YB (space group Cmcm, #63) | r2SCAN | superconducting temperature at other mu star (0.10): 1.6 K | superconducting temperature at other mu star (0.16): 0.32 K
Zn15SnGe8Si8As32 (space group P-4, #81) | r2SCANh | net magnetic moment: 0.00 μB per atom
Zr2Pt2AlBi (space group I-42d), at 600 K | r2SCAN | cubic forces at classical thermal displacements percent of harmonic: 19 | four phonon percent of heat carrying phonons scattering: 5 | tunnelling percent of conductivity: 3
K2NaIrF6 (space group Fm-3m, #225) | r2SCAN | distance to the next valence band: 0.00 eV
RbOsCl6 (space group R-3m, #166) | r2SCAN+rVV10 | nearest neighbours (Os–Cl): 2.31 Å | nearest neighbours (Rb–Cl): 3.41 Å
Cs2AgCl2F2 (space group Cmce) | r2SCAN+rVV10 | mean Bader basin volume (Cs): 34.3 Å³ | mean Bader basin volume (Ag): 16.3 Å³ | mean Bader basin volume (Cl): 33.0 Å³ | mean Bader basin volume (F): 14.6 Å³
niobium(II) oxide (NbO) (space group Pm-3m, #221) | SOGGA11 | lowest optical phonon at the zone centre (negative if imaginary): 125.1 cm⁻¹
CuGeP2 (space group I-42d, #122) | r2SCAN | quadrupole coupling size (Ge): 0.944 MHz | highest NQR line (Ge): 0.157 MHz | field gradient Vzz (P): -5.74 ×10²¹ V/m² | field gradient's asymmetry (P): 0.85
Al4InP3Se3 (space group Pmm2, #25) | r2SCAN (remark: without LO-TO splitting) | highest zone-center phonon frequency: 458 cm⁻¹
Rh5PdPt6 (space group Immm) | r2SCAN | plasma frequency: 5.56 eV | rms Fermi velocity: 3.45 ×10⁵ m/s | resistivity times mean free path: 6.54 ×10⁻¹⁶ Ω m² | lowest plasma frequency: 5.33 eV | highest plasma frequency: 5.72 eV | resistivity times mean free path along best axis: 6.22 ×10⁻¹⁶ Ω m²
K4La3PuTe8 (space group R-3m, #166) | r2SCAN+rVV10 shifted to the HSE06 gap | refractive index at long wavelengths: 2.36 | electronic permittivity: 5.59 | refractive index at 589 nm: 2.60 | birefringence at long wavelengths: 0.166 | birefringence at 589 nm: 0.341 | onset of direct absorption at 1 per μm: 2.13 eV
Sm2Ti2O5S2 (space group I4/mmm, #139), N dopant on an O site, 8g site at (0, 0.5, 0.1), under growth conditions most favorable to the defect | r2SCAN with HSE06 band edges | formation energy with Fermi level at valence band top (charge +1): 2.96 eV | formation energy with Fermi level at valence band top (charge 0): 2.30 eV | formation energy with Fermi level at valence band top (charge -1): 2.30 eV
YOsGe3 (space group I4mm, #107) | PBEsol | density of states within about 0.2 eV of the Fermi level: 0.346 states/eV per atom
Zn4B6O12S (space group I-43m) | r2SCAN | electron density of states mass: 0.51 m_e | effective density of conduction states at 300 K: 9.1e+18 per cm³ | distance to the next conduction band: 1.95 eV | hole mass: 5.9 m_e | hole density of states mass: 19 m_e | effective density of valence states at 300 K: 2.1e+21 per cm³
SrCu2O4 (space group I41/a, #88), Cu vacancy | HSE06 | transition level above valence band (+2/+1): 0.36 eV | transition level below conduction band (+2/+1): 1.96 eV | transition level above valence band (+1/-1): 2.11 eV | transition level below conduction band (+1/-1): 0.21 eV
ordered Mg0.5Cd0.5Se0.25Te0.75 (space group C2, #5), I dopant on a Te site (site 2 of 3), on 1 of 12 sublattice sites | r2SCAN-L | calculated widest gap near the Fermi level: 1.601 eV | calculated gap between filled and empty levels: 0.000 eV